First-principles data

At the BEEF-vdW level, Li2LuBiTe4 (space group P2/m) shows a cell volume (8 atoms) of 236.8 Å³.